r2SCAN0 run on spinel MgAl2Se4 finished: conventional cell volume (56 atoms) = 1227 Å³, volume per atom = 21.91 Å³
SevenNet-0 (machine-learned potential) run on NdB4C2 (P4/mmm) (remark: doubtful: it relaxed to a cell whose proportions differ from the given one's by over 8%) finished: unit cell volume (Z = 1) = 67.55 Å³
r²SCAN run on Sc4BS3 (Cmmm) finished: unit-cell volume (16 atoms) = 274.9 Å³
r²SCAN run on sodium lanthanum copper telluride NaLa2CuTe6 (P4/nmm) finished: unit cell volume (Z = 2) = 594.8 Å³
GGA-PBEsol run on CuAgIn5Sn intermetallic (P4mm) finished: unit cell volume = 176.9 Å³, number of formula units Z = 1, volume per atom = 22.12 Å³
r²SCAN run on Na2V2O3S3 (R3m) finished: cell volume V (hexagonal axes) = 438.5 Å³, number of formula units Z = 3
r2SCAN+rVV10 run on GaSi2As (I-42d) finished: unit cell volume (16 atoms) = 341.1 Å³
r²SCAN run on SrCaCu intermetallic (P2_1/m) finished: cell volume (Z = 2) = 206.7 Å³, volume per atom = 34.45 Å³
r²SCAN run on Sr2Bi2CuTi3O12 (C2) finished: cell volume = 496.4 Å³, number of formula units Z = 2
r2SCAN+rVV10 run on RbBF4 (Cmcm) finished: unit-cell volume (24 atoms) = 416.2 Å³, volume per atom = 17.34 Å³
GGA-PBE run on rocksalt CsBr finished: conventional cell volume = 401.5 Å³, number of formula units Z = 4
r2SCAN+rVV10 run on Bi2Ge3Se6 (R3m) finished: unit cell volume (hexagonal axes, Z = 3) = 847.4 Å³
r2SCAN+U run on Ni2GaOF5 (Pmn2_1) finished: unit cell volume = 196.0 Å³, number of formula units Z = 2
r²SCAN run on zirconium titanium nickel germanide ZrTiNi2Ge2 (Pmn2_1) finished: volume of the conventional unit cell = 176.0 Å³, number of formula units Z = 2, volume per atom = 14.67 Å³
GGA-PBEsol run on LaRu2FeO6 (R3) (remark: doubtful) finished: unit cell volume (hexagonal axes, Z = 3) = 338.9 Å³
r²SCAN run on SrMg2Bi2 intermetallic (P-3m1) finished: unit cell volume (Z = 1) = 160.5 Å³, volume per atom = 32.10 Å³